[r2SCAN] Ca2AgAu3Al4 [P-4m2]: plasma frequency = 5.17 eV, rms Fermi velocity ⟨v_F²⟩^(1/2) = 7.16 ×10⁵ m/s, bulk resistivity × electron mean free path = 13.6 ×10⁻¹⁶ Ω m², plasma frequency along the direction where it is lowest = 3.12 eV, ωp,max = 5.94 eV, product of resistivity and electron mean free path along the most favourable axis = 10.3 ×10⁻¹⁶ Ω m²
[r2SCAN] rhombohedral BaPd2Au [#166]: plasma frequency = 2.61 eV, rms Fermi velocity ⟨v_F²⟩^(1/2) = 4.59 ×10⁵ m/s, bulk resistivity × electron mean free path = 35.0 ×10⁻¹⁶ Ω m², plasma frequency along the direction where it is lowest = 2.42 eV, ωp,max = 2.96 eV, product of resistivity and electron mean free path along the most favourable axis = 28.7 ×10⁻¹⁶ Ω m²
[r2SCAN+rVV10] monoclinic Ba2NiSb2 [#12]: plasma frequency = 1.92 eV, rms Fermi velocity ⟨v_F²⟩^(1/2) = 2.73 ×10⁵ m/s, bulk resistivity × electron mean free path = 41.2 ×10⁻¹⁶ Ω m², plasma frequency along the direction where it is lowest = 0.78 eV, ωp,max = 2.94 eV, product of resistivity and electron mean free path along the most favourable axis = 21.0 ×10⁻¹⁶ Ω m²
[r2SCAN] monoclinic Hf2NiP [#11]: plasma frequency = 3.15 eV, rms Fermi velocity ⟨v_F²⟩^(1/2) = 3.49 ×10⁵ m/s, bulk resistivity × electron mean free path = 19.3 ×10⁻¹⁶ Ω m², plasma frequency along the direction where it is lowest = 1.95 eV, ωp,max = 4.53 eV, product of resistivity and electron mean free path along the most favourable axis = 10.4 ×10⁻¹⁶ Ω m²
[r2SCAN+rVV10] W3MoTe2Se4S2 [P3m1]: plasma frequency = 0.52 eV, rms Fermi velocity ⟨v_F²⟩^(1/2) = 1.84 ×10⁵ m/s, bulk resistivity × electron mean free path = 364 ×10⁻¹⁶ Ω m², plasma frequency along the direction where it is lowest = 0.00 eV, ωp,max = 0.64 eV, product of resistivity and electron mean free path along the most favourable axis = 243 ×10⁻¹⁶ Ω m²
[r2SCAN] hexagonal Sc6ZnP2 [#189]: plasma frequency = 1.98 eV, rms Fermi velocity ⟨v_F²⟩^(1/2) = 2.56 ×10⁵ m/s, bulk resistivity × electron mean free path = 34.5 ×10⁻¹⁶ Ω m², plasma frequency along the direction where it is lowest = 1.64 eV, ωp,max = 2.54 eV, product of resistivity and electron mean free path along the most favourable axis = 21.6 ×10⁻¹⁶ Ω m²
[r2SCAN] tetragonal ZrCrIn5 [#123]: plasma frequency = 4.04 eV, rms Fermi velocity ⟨v_F²⟩^(1/2) = 5.97 ×10⁵ m/s, bulk resistivity × electron mean free path = 20.9 ×10⁻¹⁶ Ω m², plasma frequency along the direction where it is lowest = 1.91 eV, ωp,max = 4.76 eV, product of resistivity and electron mean free path along the most favourable axis = 16.0 ×10⁻¹⁶ Ω m²
[r2SCAN] tetragonal Mg5InSn4 [#123]: plasma frequency = 9.66 eV, rms Fermi velocity ⟨v_F²⟩^(1/2) = 14.2 ×10⁵ m/s, bulk resistivity × electron mean free path = 7.67 ×10⁻¹⁶ Ω m², plasma frequency along the direction where it is lowest = 9.10 eV, ωp,max = 9.94 eV, product of resistivity and electron mean free path along the most favourable axis = 7.21 ×10⁻¹⁶ Ω m²
[r2SCAN] LaAu3Sn [Cmcm]: plasma frequency = 4.85 eV, rms Fermi velocity ⟨v_F²⟩^(1/2) = 6.92 ×10⁵ m/s, bulk resistivity × electron mean free path = 15.3 ×10⁻¹⁶ Ω m², plasma frequency along the direction where it is lowest = 3.62 eV, ωp,max = 5.65 eV, product of resistivity and electron mean free path along the most favourable axis = 11.1 ×10⁻¹⁶ Ω m²
[r2SCAN+rVV10] orthorhombic TlYbInTe3 [#63]: plasma frequency = 0.93 eV, rms Fermi velocity ⟨v_F²⟩^(1/2) = 1.53 ×10⁵ m/s, bulk resistivity × electron mean free path = 152 ×10⁻¹⁶ Ω m², plasma frequency along the direction where it is lowest = 0.67 eV, ωp,max = 1.28 eV, product of resistivity and electron mean free path along the most favourable axis = 81.1 ×10⁻¹⁶ Ω m²
[r2SCAN] orthorhombic CuMnPtS4 [#74]: plasma frequency = 0.72 eV, rms Fermi velocity ⟨v_F²⟩^(1/2) = 2.06 ×10⁵ m/s, bulk resistivity × electron mean free path = 210 ×10⁻¹⁶ Ω m², plasma frequency along the direction where it is lowest = 0.54 eV, ωp,max = 0.95 eV, product of resistivity and electron mean free path along the most favourable axis = 130 ×10⁻¹⁶ Ω m²
[r2SCAN] rhombohedral ZrTi6Pb4 [#166]: plasma frequency = 1.42 eV, rms Fermi velocity ⟨v_F²⟩^(1/2) = 1.69 ×10⁵ m/s, bulk resistivity × electron mean free path = 44.7 ×10⁻¹⁶ Ω m², plasma frequency along the direction where it is lowest = 1.02 eV, ωp,max = 1.58 eV, product of resistivity and electron mean free path along the most favourable axis = 37.4 ×10⁻¹⁶ Ω m²
[r2SCAN+rVV10] SnSbAs [Imm2]: plasma frequency = 6.53 eV, rms Fermi velocity ⟨v_F²⟩^(1/2) = 11.8 ×10⁵ m/s, bulk resistivity × electron mean free path = 14.7 ×10⁻¹⁶ Ω m², plasma frequency along the direction where it is lowest = 2.30 eV, ωp,max = 8.12 eV, product of resistivity and electron mean free path along the most favourable axis = 9.96 ×10⁻¹⁶ Ω m²
[r2SCAN] monoclinic MgPd4Cu [#12]: plasma frequency = 5.77 eV, rms Fermi velocity ⟨v_F²⟩^(1/2) = 6.29 ×10⁵ m/s, bulk resistivity × electron mean free path = 10.5 ×10⁻¹⁶ Ω m², plasma frequency along the direction where it is lowest = 5.41 eV, ωp,max = 6.21 eV, product of resistivity and electron mean free path along the most favourable axis = 8.52 ×10⁻¹⁶ Ω m²
[r2SCAN] orthorhombic Sc2WC3 [#55]: plasma frequency = 2.68 eV, rms Fermi velocity ⟨v_F²⟩^(1/2) = 3.07 ×10⁵ m/s, bulk resistivity × electron mean free path = 23.3 ×10⁻¹⁶ Ω m², plasma frequency along the direction where it is lowest = 1.80 eV, ωp,max = 3.21 eV, product of resistivity and electron mean free path along the most favourable axis = 17.1 ×10⁻¹⁶ Ω m²
[r2SCAN] orthorhombic WMoBeB [#38]: plasma frequency = 5.67 eV, rms Fermi velocity ⟨v_F²⟩^(1/2) = 5.73 ×10⁵ m/s, bulk resistivity × electron mean free path = 9.59 ×10⁻¹⁶ Ω m², plasma frequency along the direction where it is lowest = 4.86 eV, ωp,max = 6.27 eV, product of resistivity and electron mean free path along the most favourable axis = 7.85 ×10⁻¹⁶ Ω m²
[r2SCAN] tetragonal PtAlCrO6 [#102]: plasma frequency = 0.65 eV, rms Fermi velocity ⟨v_F²⟩^(1/2) = 1.55 ×10⁵ m/s, bulk resistivity × electron mean free path = 204 ×10⁻¹⁶ Ω m², plasma frequency along the direction where it is lowest = 0.31 eV, ωp,max = 0.76 eV, product of resistivity and electron mean free path along the most favourable axis = 154 ×10⁻¹⁶ Ω m²
[r2SCAN] monoclinic Y2FeGe2 [#12]: plasma frequency = 1.24 eV, rms Fermi velocity ⟨v_F²⟩^(1/2) = 1.61 ×10⁵ m/s, bulk resistivity × electron mean free path = 56.0 ×10⁻¹⁶ Ω m², plasma frequency along the direction where it is lowest = 1.10 eV, ωp,max = 1.33 eV, product of resistivity and electron mean free path along the most favourable axis = 48.4 ×10⁻¹⁶ Ω m²
[r2SCAN] tetragonal URhGa5 [#123]: plasma frequency = 3.27 eV, rms Fermi velocity ⟨v_F²⟩^(1/2) = 4.43 ×10⁵ m/s, bulk resistivity × electron mean free path = 21.6 ×10⁻¹⁶ Ω m², plasma frequency along the direction where it is lowest = 2.78 eV, ωp,max = 3.49 eV, product of resistivity and electron mean free path along the most favourable axis = 19.7 ×10⁻¹⁶ Ω m²
[r2SCAN] hexagonal Zr3Cu2In3 [#189]: plasma frequency = 2.33 eV, rms Fermi velocity ⟨v_F²⟩^(1/2) = 2.32 ×10⁵ m/s, bulk resistivity × electron mean free path = 23.3 ×10⁻¹⁶ Ω m², plasma frequency along the direction where it is lowest = 2.19 eV, ωp,max = 2.58 eV, product of resistivity and electron mean free path along the most favourable axis = 21.0 ×10⁻¹⁶ Ω m²
[r2SCAN] tetragonal CaNiCN [#129]: plasma frequency = 3.14 eV, rms Fermi velocity ⟨v_F²⟩^(1/2) = 3.61 ×10⁵ m/s, bulk resistivity × electron mean free path = 19.1 ×10⁻¹⁶ Ω m², plasma frequency along the direction where it is lowest = 2.60 eV, ωp,max = 3.38 eV, product of resistivity and electron mean free path along the most favourable axis = 17.3 ×10⁻¹⁶ Ω m²
[r2SCAN] La3RhGa3Si2 [P-62m]: plasma frequency = 2.60 eV, rms Fermi velocity ⟨v_F²⟩^(1/2) = 4.18 ×10⁵ m/s, bulk resistivity × electron mean free path = 32.4 ×10⁻¹⁶ Ω m², plasma frequency along the direction where it is lowest = 2.26 eV, ωp,max = 3.16 eV, product of resistivity and electron mean free path along the most favourable axis = 20.1 ×10⁻¹⁶ Ω m²
[r2SCAN+rVV10] orthorhombic La3Sb2Te [#71]: plasma frequency = 3.28 eV, rms Fermi velocity ⟨v_F²⟩^(1/2) = 6.39 ×10⁵ m/s, bulk resistivity × electron mean free path = 29.9 ×10⁻¹⁶ Ω m², plasma frequency along the direction where it is lowest = 2.95 eV, ωp,max = 3.45 eV, product of resistivity and electron mean free path along the most favourable axis = 27.1 ×10⁻¹⁶ Ω m²
[r2SCAN] monoclinic ZrNbO4 [#14]: plasma frequency = 0.73 eV, rms Fermi velocity ⟨v_F²⟩^(1/2) = 1.12 ×10⁵ m/s, bulk resistivity × electron mean free path = 128 ×10⁻¹⁶ Ω m², plasma frequency along the direction where it is lowest = 0.12 eV, ωp,max = 1.03 eV, product of resistivity and electron mean free path along the most favourable axis = 72.0 ×10⁻¹⁶ Ω m²